Task: estimate the r2SCAN+rVV10 with HSE06 band edges result for the V_{Te} defect in cubic Cd₇HgTe₈ (F4̄3m) (16e (0.87, 0.87, 0.87)) (remark: further charges may be stable).
Answer: E(0/2+) - E_VBM 0.49 eV and E_CBM - E(0/2+) 0.79 eV

Q: What does r2SCAN+U give for triclinic V₆CuO₁₅ (P1̄)?
A: The density of states at the Fermi level is 0.21 per eV per atom.